formula	space group	system	method	remark	result
La$_2$Bi$_2$O$_7$	Fd$\bar{3}$m	-	DFT-r2SCAN	has imaginary modes	phonon ω$_{min}$ (imaginary modes negative) -402 cm⁻¹
Sb2Te2S	R-3m	S on Te's site, in the growth that favours it most	r2SCAN+rVV10 with HSE06 band edges	-	defect formation energy at mid-gap 0.27 eV